Calculations on Pb2ZnB2O6 (C2/m) with r2SCAN yield a cell volume (Z = 2) of 264.9 Å³.
Calculations on Sn<sub>2</sub>Au<sub>4</sub>Rb (I422) with r2SCAN yield a volume of the unit cell of 398.0 Å³ and a number of atoms in the cell of 14.
Calculations on B<sub>5</sub>P<sub>3</sub>As<sub>2</sub> (C2) with r2SCAN yield a unit-cell volume (20 atoms) of 248.3 Å³.
With PET-OMAD-S (machine-learned potential), we obtain for Pt<sub>2</sub>Li (Fd-3m) a unit cell volume (24 atoms) of 396.0 Å³.
Calculations on RuCoMnSb (F-43m) with r2SCAN yield a unit cell volume of 228.5 Å³, a number of formula units Z of 4 and a volume per atom of 14.28 Å³.
With PET-OMat-S (machine-learned potential), we obtain for Re<sub>2</sub>Ta (I4/mmm) a unit-cell volume (Z = 2) of 96.27 Å³.
With PET-OMAD-S (machine-learned potential), we obtain for Ga3NAs2 (P3m1) a unit cell volume (6 atoms) of 112.2 Å³ and a volume per atom of 18.69 Å³.
With r2SCAN, we obtain for GaYSc<sub>2</sub>N<sub>4</sub> (C2/m) a cell volume V of 189.1 Å³ and a number of formula units Z of 2.